Calculated properties

[PBEsol+D3] SeICl (P1): unit cell volume (Z = 2) = 203.0 Å³
[LDA] TiReFeCo (P4mm): cell volume = 48.96 Å³, number of atoms in the cell = 4